Q: What does r²SCAN+rVV10 give for C10H6Cl6CuN2 (No. 15)?
A: The energy separation to the next valence band of the same spin is 0.00 eV.

Task: estimate the r²SCAN+rVV10 result for Pm-3m ZrRh3(100) on Pnma SrRuO3(010).
Answer: work of separation W_sep 4.25 J/m², minimum interfacial distance 1.96 Å and ΔΦ (ZrRh3 relative to SrRuO3) -0.22 eV